Calculated properties

According to r2SCAN with independent particles and HSE06's gap, at long wavelengths, MgTa2O3N2 (Cmcm, no. 63) has a long-wave birefringence by independent particles of 0.440 and a long-wave refractive index by independent particles of 2.34.
At the r2SCAN+rVV10 with independent particles and HSE06's gap, at long wavelengths level, K2SnI4 (C2/m, no. 12) shows a long-wave birefringence by independent particles of 0.072 and a long-wave refractive index by independent particles of 1.99.